{"compound": "Na2ScSbS4", "space_group": "Imma, #74", "method": "r2SCAN meta-GGA", "average net Bader charge per Na atom [e]": 0.86, "average net Bader charge per Sc atom [e]": 1.88, "average net Bader charge per Sb atom [e]": 1.33, "average net Bader charge per S atom [e]": -1.23}
{"compound": "PoCl", "space_group": "C2/m, #12", "method": "r2SCAN+rVV10", "average net Bader charge per Po atom [e]": 0.59, "average net Bader charge per Cl atom [e]": -0.59}